DFT results

Compound; Symmetry; Case; Theory; Remark; Result
Ge2Mg2SrZn2; R-3m; -; r2SCAN; -; "ε2^inter(0.5 eV) 0.66; ε2^inter(0.75 eV) 14; ε2^inter(1 eV) 23; ε2^inter(1.25 eV) 23; ε2^inter(1.5 eV) 24; ε2^inter(2 eV) 25"
Bi2ScSr2; Ibam; -; HSE06; -; maximum absolute site-projected moment within Sc spheres 0.57 μ_B
Hf3O8Zr; P1; -; r2SCAN; -; "crystallographic density Dx 9.33 g cm⁻³; ΔE vs. competing phases 20 meV atom⁻¹; cohesive energy 7.73 eV atom⁻¹"
Fe2Hf3Zr2; C2/m; -; r2SCAN; -; average volume per atom 19 Å3/atom
InS; P63/mmc; -; HSE06+SOC; -; σ/τ (undoped, 900 K) 0.00012 ×10¹⁸ per Ω m s
Au2BaZn2; P4/nmm; -; r2SCAN; -; "unscreened Drude plasma frequency ħω_p 4.60 eV; smallest eigenvalue of the unscreened plasma frequency tensor 3.68 eV; energy of the lowest plasmon mode 7.89 eV; plasmonic figure of merit −ε′/ε″ at 633 nm 0.61; total solar absorptance of an opaque surface 33 %; T_lum (film thickness 10 nm) 27 %"
Br6MgRb4; R-3c; -; r2SCAN+rVV10; -; average volume per atom 35 Å3/atom
MgIn2S4; Fd-3m; interstitial S; r2SCAN with HSE06 band edges; further charges may be stable; PL band width W(300 K) for electron capture by the +1 state 0.40 eV